{"compound": "C15H12N2OS", "space_group": "P-1", "method": "r2SCAN+rVV10", "bulk-to-shear modulus ratio": 2.56, "longitudinal sound velocity [km/s]": 3.55, "S-wave velocity VS [km/s]": 1.80, "average sound velocity [km/s]": 2.02, "TD [K]": 282, "glass limit of κ_lat [W/m-K]": 0.88}
{"compound": "monoclinic Cs2H2Te", "space_group": "C2/c", "method": "r2SCAN+rVV10", "Vzz at the Cs nucleus [×10²¹ V/m²]": 2.01, "cesium electric field gradient (EFG) asymmetry parameter": 0.01, "absolute value of the nuclear quadrupole coupling constant of cesium [MHz]": 0.167, "Cs NQR frequency ν_NQR (highest line) [MHz]": 0.036, "Vzz at the H nucleus [×10²¹ V/m²]": 3.10, "hydrogen electric field gradient (EFG) asymmetry parameter": 0.00}